DFT results

* orthorhombic Cs₂Cu₂ZrTe₄ [C222]: r2SCAN+rVV10 energy offset between the first and second valence bands 0.33 eV